r2SCAN predicts that VNi3Se2S2 [Cmm2] has a V-site V_zz of 0.69 ×10²¹ V/m², a η_Q(V) of 0.73, a V quadrupolar coupling constant C_Q (absolute value) of 0.869 MHz, a highest zero-field quadrupole resonance frequency of the V nuclei of 0.176 MHz, a Se-site V_zz of -10.4 ×10²¹ V/m² and a η_Q(Se) of 0.02.